* C18H26N4O12Zn in P-1: r2SCAN+SOC spin splitting of the valence band 0.00 meV, linear spin-splitting coefficient for holes 0.00 eV Å, magnitude of the conduction-band spin splitting 0.00 meV, linear spin-splitting coefficient of the conduction band 0.00 eV Å
* F1 N1 Ti1 in P4/nmm: r2SCAN+SOC spin splitting of the valence band 0.00 meV, linear spin-splitting coefficient for holes 0.00 eV Å, magnitude of the conduction-band spin splitting 0.00 meV, linear spin-splitting coefficient of the conduction band 0.00 eV Å
* LaZnPO in R-3m: r2SCAN+SOC spin splitting of the valence band 0.00 meV, linear spin-splitting coefficient for holes 0.00 eV Å, magnitude of the conduction-band spin splitting 0.00 meV, linear spin-splitting coefficient of the conduction band 0.00 eV Å
* BaLa2BeO5 in P21/c: r2SCAN+SOC spin splitting of the valence band 0.00 meV, linear spin-splitting coefficient for holes 0.00 eV Å, magnitude of the conduction-band spin splitting 0.00 meV, linear spin-splitting coefficient of the conduction band 0.00 eV Å
* MgAl2Se2S2 in R-3m: r2SCAN+SOC spin splitting of the valence band 0.00 meV, linear spin-splitting coefficient for holes 0.00 eV Å, magnitude of the conduction-band spin splitting 0.00 meV, linear spin-splitting coefficient of the conduction band 0.00 eV Å
* Ca1 F6 Mg1 Sn1 in P312: r2SCAN+SOC spin splitting of the valence band 1 meV, magnitude of the conduction-band spin splitting 0.00 meV
* Br6 Cs2 Hg1 Se1 in I4/mmm: r2SCAN+SOC spin splitting of the valence band 0.00 meV, linear spin-splitting coefficient for holes 0.00 eV Å, magnitude of the conduction-band spin splitting 0.00 meV, linear spin-splitting coefficient of the conduction band 0.00 eV Å
* Ce1 S5 Sr2 Zn1 in Cmc21: r2SCAN+SOC spin splitting of the valence band 0.00 meV, magnitude of the conduction-band spin splitting 1 meV
* Au2 Ba1 S3 Se1 Sn1 in P1: r2SCAN+SOC spin splitting of the valence band 26 meV, linear spin-splitting coefficient for holes 0.30 eV Å, magnitude of the conduction-band spin splitting 6 meV, linear spin-splitting coefficient of the conduction band 0.25 eV Å
* Br9 In7 in Pa-3: r2SCAN+SOC spin splitting of the valence band 0.00 meV, linear spin-splitting coefficient for holes 0.00 eV Å, magnitude of the conduction-band spin splitting 0.00 meV, linear spin-splitting coefficient of the conduction band 0.00 eV Å
* O6 Sb1 Sr1 V1 in P-31c: r2SCAN+SOC spin splitting of the valence band 0.00 meV, linear spin-splitting coefficient for holes 0.00 eV Å, magnitude of the conduction-band spin splitting 0.00 meV, linear spin-splitting coefficient of the conduction band 0.00 eV Å
* C12H8BrClN2O4 in P-1: r2SCAN+SOC spin splitting of the valence band 0.00 meV, linear spin-splitting coefficient for holes 0.00 eV Å, magnitude of the conduction-band spin splitting 0.00 meV, linear spin-splitting coefficient of the conduction band 0.00 eV Å
* C13H12N2O2 in P-1: r2SCAN+SOC spin splitting of the valence band 0.00 meV, linear spin-splitting coefficient for holes 0.00 eV Å, magnitude of the conduction-band spin splitting 0.00 meV, linear spin-splitting coefficient of the conduction band 0.00 eV Å
* Cl8 Ga2 Sn1 in C2/m: r2SCAN+SOC spin splitting of the valence band 0.00 meV, linear spin-splitting coefficient for holes 0.00 eV Å, magnitude of the conduction-band spin splitting 0.00 meV, linear spin-splitting coefficient of the conduction band 0.00 eV Å
* olivine NaYGeO4: r2SCAN+SOC spin splitting of the valence band 0.00 meV, linear spin-splitting coefficient for holes 0.00 eV Å, magnitude of the conduction-band spin splitting 0.00 meV, linear spin-splitting coefficient of the conduction band 0.00 eV Å
* Al1 Se3 Y1 in Cmc21: r2SCAN+SOC spin splitting of the valence band 0.00 meV, linear spin-splitting coefficient for holes 0.07 eV Å, magnitude of the conduction-band spin splitting 0.00 meV, linear spin-splitting coefficient of the conduction band 0.07 eV Å
* Ce1 N1 Na1 O1 in R-3m: r2SCAN+SOC spin splitting of the valence band 0.00 meV, linear spin-splitting coefficient for holes 0.00 eV Å, magnitude of the conduction-band spin splitting 0.00 meV, linear spin-splitting coefficient of the conduction band 0.00 eV Å
* Cs3 H5 Pt1 in P4/mbm: r2SCAN+SOC spin splitting of the valence band 0.00 meV, linear spin-splitting coefficient for holes 0.00 eV Å, magnitude of the conduction-band spin splitting 0.00 meV, linear spin-splitting coefficient of the conduction band 0.00 eV Å
* SnV4O12 in C2: r2SCAN+SOC spin splitting of the valence band 0.00 meV, magnitude of the conduction-band spin splitting 17 meV
* NbSeBr3 in P2/c: r2SCAN+SOC spin splitting of the valence band 0.00 meV, linear spin-splitting coefficient for holes 0.00 eV Å, magnitude of the conduction-band spin splitting 0.00 meV, linear spin-splitting coefficient of the conduction band 0.00 eV Å
* C7H4N2O2S2 in P21/c: r2SCAN+SOC spin splitting of the valence band 0.00 meV, linear spin-splitting coefficient for holes 0.00 eV Å, magnitude of the conduction-band spin splitting 0.00 meV, linear spin-splitting coefficient of the conduction band 0.00 eV Å
* Cl5 Li1 Na2 Zn1 in Cmc21: r2SCAN+SOC spin splitting of the valence band 0.00 meV, magnitude of the conduction-band spin splitting 0.00 meV
* Bi2 S3 in R-3c: r2SCAN+SOC spin splitting of the valence band 0.00 meV, linear spin-splitting coefficient for holes 0.00 eV Å, magnitude of the conduction-band spin splitting 0.00 meV, linear spin-splitting coefficient of the conduction band 0.00 eV Å
* K3Al2As3 in P21/m: r2SCAN+SOC spin splitting of the valence band 0.00 meV, linear spin-splitting coefficient for holes 0.00 eV Å, magnitude of the conduction-band spin splitting 0.00 meV, linear spin-splitting coefficient of the conduction band 0.00 eV Å
* thorite (ThSiO4): r2SCAN+SOC spin splitting of the valence band 0.00 meV, linear spin-splitting coefficient for holes 0.00 eV Å, magnitude of the conduction-band spin splitting 0.00 meV, linear spin-splitting coefficient of the conduction band 0.00 eV Å
* Ba1 Cu2 Ge1 Se4 in I222: r2SCAN+SOC spin splitting of the valence band 0.00 meV, linear spin-splitting coefficient for holes 0.12 eV Å, magnitude of the conduction-band spin splitting 0.00 meV, linear spin-splitting coefficient of the conduction band 0.15 eV Å
* In1 K1 Mo2 O8 in Pnma: r2SCAN+SOC spin splitting of the valence band 0.00 meV, linear spin-splitting coefficient for holes 0.00 eV Å, magnitude of the conduction-band spin splitting 0.00 meV, linear spin-splitting coefficient of the conduction band 0.00 eV Å
* Ag1 Co1 H6 Rb2 in P-3m1: r2SCAN+SOC spin splitting of the valence band 0.00 meV, linear spin-splitting coefficient for holes 0.00 eV Å, magnitude of the conduction-band spin splitting 0.00 meV, linear spin-splitting coefficient of the conduction band 0.00 eV Å
* Ga1 I2 Rb1 in R-3m: r2SCAN+SOC spin splitting of the valence band 0.00 meV, linear spin-splitting coefficient for holes 0.00 eV Å, magnitude of the conduction-band spin splitting 0.00 meV, linear spin-splitting coefficient of the conduction band 0.00 eV Å
* elpasolite K2NaLuF6: r2SCAN+SOC spin splitting of the valence band 0.00 meV, linear spin-splitting coefficient for holes 0.00 eV Å, magnitude of the conduction-band spin splitting 0.00 meV, linear spin-splitting coefficient of the conduction band 0.00 eV Å
* F7 Na3 Sr2 in I4/mmm: r2SCAN+SOC spin splitting of the valence band 0.00 meV, linear spin-splitting coefficient for holes 0.00 eV Å, magnitude of the conduction-band spin splitting 0.00 meV, linear spin-splitting coefficient of the conduction band 0.00 eV Å
* C1 N2 Yb1 in Pnma: r2SCAN+SOC spin splitting of the valence band 0.00 meV, linear spin-splitting coefficient for holes 0.00 eV Å, magnitude of the conduction-band spin splitting 0.00 meV, linear spin-splitting coefficient of the conduction band 0.00 eV Å